First-principles data

tetragonal FeSnOS (P4/nmm) by r²SCAN -> magnitude of the Fe spin magnetic moment with spin-orbit coupling 3.39 Bohr magnetons